crystal & system & method & remark & result \\
\hline
Ga-doped type-A CoSi$_{2}$/Si(111) interface (Ga on Si site) & 1.95×10¹⁴ per cm² & r2SCAN meta-GGA & the contact is strongly strained; an idealized interface; this method failed its lab check & energy at the Co site in bulk CoSi$_{2}$ relative to the main interface site 0.78 eV; energy at the Si site in bulk CoSi$_{2}$ relative to the main interface site 0.64 eV \\
As in place of Ge or Si at the interface of Si0.5Ge0.5 on Si(111) & 1.95×10¹⁴ per cm² & HSE06 hybrid DFT & the alloy is an ordered stand-in & energy change on moving the impurity from the main interface site to a substitutional site in the silicon interior -0.01 eV; energy for Si-site substitution in the third atomic layer of Si with respect to the main interfacial site 0.00 eV; energy at the substitutional site in the second Si atomic layer relative to the main interface site 0.02 eV; energy at the Ge site in bulk Si$_{0.5}$Ge$_{0.5}$ relative to the main interface site 0.08 eV \\
N in place of C at the interface of Ti(0001) on 4H-SiC(0001) & 3.05×10¹⁴ per cm² & r2SCAN meta-GGA & an idealized interface; this method failed its lab check on Si and Ge & energy cost of moving the impurity from the main interface site to an C site deep inside the 4H polytype of SiC 0.95 eV; relative energy of a dopant substituting for C in the 6th atomic layer of 4H-SiC (main interface site = 0) 0.77 eV; energy difference with respect to the main interface site for an impurity on an C lattice site in the fourth atomic plane of the 4H polytype of SiC 0.48 eV; energy change on moving the impurity from the main interface site to a substitutional C site in the second atomic plane of 4H-SiC 0.00 eV \\
GaAs/Ge(001) heterojunction with F incorporated interstitially at the interface & 1.55×10¹⁴ per cm² & HSE06 hybrid DFT & - & energy of an interstitial in Ge away from the interface, relative to the main interface site 0.50 eV; energy at an interstitial site in the interface with respect to the main interfacial site 0.00 eV; relative energy of an interstitial in the bulk of GaAs (main interface site as zero) 0.30 eV \\